| formula | space group | functional | refr. index | n_max − n_min |
|---|---|---|---|---|
| W₄Rb₂O₁₃ | P1 | r2SCAN, of the electrons alone, at long wavelengths | 2.091 | 0.043 |